Calculations on Ti5Si (No. 155) (external pressure of 5 GPa) with DFT (r2SCAN) yield a change in volume of -3.593 %.